When Fe₅Ga₃O₁₂ (space group #1) is calculated with PBE, the enthalpy of formation is -1.40 eV per atom.
We ran r2SCAN on BiCdO₂Cl (space group #11) and found that its enthalpy of formation is -1.38 eV per atom.
When B₂Se₃ (space group #62) is calculated with r2SCAN+rVV10, the enthalpy of formation is -0.08 eV per atom.
When Pb₃CdTe₄ (space group #166) is calculated with PBEsol, the enthalpy of formation is -0.34 eV per atom.
When TaFeSi (space group #62) is calculated with PBE, the enthalpy of formation is -0.62 eV per atom.
We ran r2SCAN on YAgS₂ (space group #109) and found that its enthalpy of formation is -1.54 eV per atom.
We ran HSE06 on BaHgAsH (space group #156) and found that its enthalpy of formation is -0.64 eV per atom.
When LiGd₆ZnAl₂ (space group #35) is calculated with PBE, the enthalpy of formation is -0.20 eV per atom.
When InO(OH) (space group P213) is calculated with r2SCAN+rVV10, the enthalpy of formation is -1.60 eV per atom.
When Ca4O3 (space group R-3m) is calculated with r2SCAN+rVV10, the enthalpy of formation is -2.72 eV per atom.
When Sr₃GaGeN₂ (space group #11) is calculated with r2SCAN+rVV10, the enthalpy of formation is -0.78 eV per atom.
We ran r2SCAN on NaSnF₃ (space group #148) and found that its enthalpy of formation is -2.64 eV per atom.
We ran vdW-DF-cx on TiZr₂VSi₄ (space group #25) (remark: doubtful: it includes the strain energy of another functional's geometry) and found that its enthalpy of formation is -0.49 eV per atom.
When CsVMoCl6 (space group P3m1) is calculated with r2SCAN+U+rVV10, the enthalpy of formation is -1.65 eV per atom.
We ran r2SCAN+rVV10 on KSnSb (space group P63mc) and found that its enthalpy of formation is -0.43 eV per atom.
We ran PBEsol on NaAlGe (space group #129) and found that its enthalpy of formation is -0.20 eV per atom.
We ran r2SCAN+rVV10 on Hg₃TeS₂ (space group #5) and found that its enthalpy of formation is -0.19 eV per atom.
We ran PBE on RuB2 (space group Fddd) and found that its enthalpy of formation is -0.12 eV per atom.
We ran PBEsol on InGa₃P₄ (space group #115) and found that its enthalpy of formation is -0.34 eV per atom.
We ran r2SCAN on Ta₂VB₆ (space group #166) and found that its enthalpy of formation is -0.71 eV per atom.
When BaCa(CO₃)₂ (space group #155) is calculated with HSE06, the enthalpy of formation is -2.34 eV per atom.
We ran r2SCAN on hexagonal Li₂O₂ (space group #194) and found that its enthalpy of formation is -1.53 eV per atom. Measurements on Li2O2 (P63/mmc) find a formation enthalpy of -151.9 kcal/mol, or -1.647 eV/atom (298 K).
When NiCl (space group #225) is calculated with LDA (remark: doubtful), the enthalpy of formation is -0.09 eV per atom.
We ran r2SCAN on ZnPtS₂ (space group #131) and found that its enthalpy of formation is -0.67 eV per atom.
We ran r2SCANh on ilmenite CdSnO3 (space group R-3) and found that its enthalpy of formation is -1.64 eV per atom.
We ran r2SCAN on orthorhombic KCdF₃ (space group #62) and found that its enthalpy of formation is -2.71 eV per atom.
We ran r2SCAN on Lu₇Y₂Pd₆Cu (space group #12) and found that its enthalpy of formation is -0.73 eV per atom.
We ran r2SCAN on InNbWO6 (space group Imma) and found that its enthalpy of formation is -2.29 eV per atom.
We ran r2SCAN+U on FeVO(PO₄) (space group #15) and found that its enthalpy of formation is -2.33 eV per atom.
When TiSnO3 (space group R-3) is calculated with HSE06, the enthalpy of formation is -2.42 eV per atom.
When CaRhBeSi₂ (space group #129) is calculated with PBE, the enthalpy of formation is -0.59 eV per atom.
We ran rev-vdW-DF2 on IBr3Cl2 (space group C2/c) and found that its enthalpy of formation is -0.06 eV per atom.